First-principles data

Task: estimate the r²SCAN result for ZrPN3 in C2/c (at 300 K).
Answer: median free path (heat carriers) 58 nm, median speed (heat carriers) 4.5 km/s and median lifetime (heat carriers) 12 ps

Task: estimate the r²SCAN result for Ga4MnZnS8 in P-4 (at 300 K).
Answer: median free path (heat carriers) 140 nm, median speed (heat carriers) 2.7 km/s and median lifetime (heat carriers) 49 ps